DFT results

Crystal  Symmetry  Functional  Result
Hf₂ZrTiSe₈  No. 121  SevenNet-0 (machine-learned potential)  unit-cell volume 558.9 Å³; number of formula units Z 2
Ag₂MnPbTe₄  No. 121  WC  cell volume (Z = 2) 523.4 Å³
barium hexafluoroplatinate  No. 148  r2SCAN  unit cell volume (hexagonal axes, 24 atoms) 341.3 Å³; volume per atom 14.22 Å³
TaReS₂Se₂  No. 187  rev-vdW-DF2  unit cell volume 116.0 Å³; number of formula units Z 1
GaAlN₂  No. 12  LDA  unit-cell volume 138.9 Å³; number of formula units Z 4; volume per atom 8.683 Å³
Cu₂AsTe  No. 187  r2SCAN  volume of the conventional unit cell (Z = 1) 72.45 Å³
In2AlPSb2  I-4m2  LDA  cell volume (12 atoms) 349.4 Å³
MgCdZn₂O₄  No. 46  MACE-MPA-0 (machine-learned potential)  conventional cell volume (32 atoms) 451.1 Å³; volume per atom 14.10 Å³
orthorhombic NiGe  Pnma  PBE  cell volume 109.8 Å³; number of formula units Z 4
V₆MnGa  No. 200  r2SCAN  unit-cell volume 105.4 Å³; number of atoms in the cell 8
InGaS₂  No. 160  PET-MAD-S 1.6+D3(BJ) (machine-learned potential)  unit cell volume (hexagonal axes) 284.4 Å³; number of atoms in the cell 12
iron monoaluminide  No. 74  revTPSS  cell volume (8 atoms) 98.64 Å³
CuGaSiO₄  No. 74  mBEEF  volume of the unit cell (28 atoms) 274.9 Å³
CaWON2  Pna21  r2SCAN  unit-cell volume (20 atoms) 243.6 Å³; volume per atom 12.18 Å³
WMoO₆  No. 4  r2SCAN+rVV10  volume of the conventional unit cell (16 atoms) 202.9 Å³
HgCd₃S₄  No. 8  PBE  volume of the unit cell 421.4 Å³; number of formula units Z 2; volume per atom 26.34 Å³